In2O5P in P-1, H_i defect, at the chemical potential limit most favorable to the defect; r2SCAN with HSE06 band edges (remark: further charges may be stable); ΔE_f(q = +1) with the Fermi energy at the VBM -0.93 eV; ΔE_f(q = -1) with the Fermi energy at the VBM 5.29 eV
AgCu2PS4 in I-42m, V_S defect, at the chemical potential limit most favorable to the defect; r2SCAN with HSE06 band edges; ΔE_f(q = 0) with the Fermi energy at the VBM 0.93 eV; ΔE_f(q = -1) with the Fermi energy at the VBM 3.16 eV; ΔE_f(q = -2) with the Fermi energy at the VBM 5.02 eV
barium tellurite in P21/m, Cl_O defect, 2e site at (0.85, 0.25, 0.89), most favorable growth conditions for the defect; r2SCAN with HSE06 band edges (remark: further charges may be stable); ΔE_f(q = +1) with the Fermi energy at the VBM -1.08 eV
BrCuHgSe in Pmma, Li_Hg defect, 2f position, fractional coordinates 0.25, 0.5, 0.72, host decomposition products as atomic reservoirs; r2SCAN+rVV10 with HSE06 band edges (remark: further charges may be stable); ΔE_f(q = -1) with the Fermi energy at the VBM 1.70 eV
X2-lutetium monosilicate in C2/c, Zr_Lu defect, 8f site at (0.14, 0.12, 0.84), most favorable growth conditions for the defect; r2SCAN with HSE06 band edges; ΔE_f(q = +1) with the Fermi energy at the VBM -3.88 eV; ΔE_f(q = 0) with the Fermi energy at the VBM 1.41 eV; ΔE_f(q = -1) with the Fermi energy at the VBM 7.52 eV
AlPd2SbTi2 in I-42d, V_Al defect, at the chemical potential limit most favorable to the defect; r2SCAN with HSE06 band edges; ΔE_f(q = -3) with the Fermi energy at the VBM 5.37 eV
boron thiophosphate in I222, V_S defect, at the chemical potential limit most favorable to the defect; r2SCAN+rVV10 with HSE06 band edges (remark: further charges may be stable); ΔE_f(q = +1) with the Fermi energy at the VBM 1.10 eV; ΔE_f(q = 0) with the Fermi energy at the VBM 1.31 eV
BaLaAuSeS2 in Cmcm, Ba vacancy, in the growth that favours it most; r2SCAN+rVV10 with HSE06 band edges; ΔE_f(q = +2) with the Fermi energy at the VBM 2.34 eV; ΔE_f(q = -1) with the Fermi energy at the VBM 2.50 eV; ΔE_f(q = -2) with the Fermi energy at the VBM 2.89 eV